formula & symmetry & method & net moment [μB per atom] \\
\hline
cubic VAl$_{4}$ & Im$\bar{3}$m & r²SCAN & 0.2 \\
rhombohedral GaAl(BO$_{3}$)$_{2}$ & R$\bar{3}$ & HSE06 & 0.0 \\